## Be<sub>2</sub>CsP<sub>3</sub>O<sub>10</sub> in No. 15
HSE06 results
theoretical bandgap: 7.65 eV

## cubic GaAs(110)/hexagonal WSe<sub>2</sub>(0001)
r2SCAN+rVV10 with HSE06 band edges results
valence band offset ΔE<sub>v</sub> (positive if lower in WSe<sub>2</sub>): -0.07 eV
conduction band offset ΔE<sub>c</sub> (positive if lower in WSe<sub>2</sub>): -0.18 eV

## Ge<sub>5</sub>Te<sub>4</sub>Se in No. 139
HSE06 + spin-orbit coupling results
intrinsic Seebeck coefficient at 600 K: 180 μV K⁻¹
intrinsic Seebeck coefficient at 900 K: 122 μV K⁻¹

## NH<sub>4</sub>PH<sub>2</sub>Se<sub>2</sub> in No. 67
r2SCAN+rVV10 results
energy above hull (E<sub>hull</sub>): 0.0 meV atom⁻¹
atomization energy per atom: 3.04 eV per atom
mass density: 2.53 g/cm^3

## TiZr<sub>2</sub>GeO<sub>8</sub> in No. 65, nitrogen-for-oxygen substitution (next to 1 Ge and 2 Zr), 1 of 32 replaced
HSE06 results
theoretical width of the largest electronic gap close to E<sub>F</sub>: 2.555 eV
theoretical HOMO-LUMO energy gap ΔE<sub>HL</sub>: 2.555 eV
total magnetic moment per cell: 1 μ_B
maximum site-projected spin moment: 0.670 μ_B

## Li<sub>4</sub>NaCsAsP in No. 25
r2SCAN results
remark: doubtful
harmonic average of the effective mass of holes over crystal directions: 0.495 m0

## Na2ZrSe3 in C2/m
r2SCAN+rVV10 results
total magnetic moment per atom: 0.00 μB/atom

## orthorhombic Cr<sub>3</sub>C<sub>2</sub>(001)/hexagonal CdSe(10-10) interface
r2SCAN+rVV10 results
remark: this method failed a lab check: work of separation
interfacial work of separation: 1.62 J/m²

## Zn<sub>5</sub>Au<sub>2</sub>Mn in No. 139
r2SCAN results
electron occupation of the 3d subshell per manganese atom: 5.9
Mn 3d-band center vs. E<sub>F</sub> (occupied states): -2.79 eV
electron occupation of the 5d subshell per gold atom: 9.8
Au 5d-band center vs. E<sub>F</sub> (occupied states): -5.09 eV
electron occupation of the 3d subshell per zinc atom: 10
Zn 3d-band center vs. E<sub>F</sub> (occupied states): -7.72 eV

## Zn<sub>17</sub>Ce<sub>2</sub> in No. 194
r2SCAN results
density of states at the Fermi energy: 0.34 per eV per atom

## InCa<sub>3</sub>P in No. 12
r2SCAN+rVV10 results
average Bader volume of Ca: 17.1 Å3
average Bader volume of In: 58.6 Å3
average Bader volume of P: 41.6 Å3

## β-Na2S2 in P63/mmc, electrons
HSE06 + spin-orbit coupling results
thermopower at 300 K for a doping level of 1e+18 cm⁻³: -418 μV K⁻¹
thermopower at 300 K for a doping level of 1e+19 cm⁻³: -226 μV K⁻¹
thermopower at 300 K for a doping level of 1e+20 cm⁻³: -76 μV K⁻¹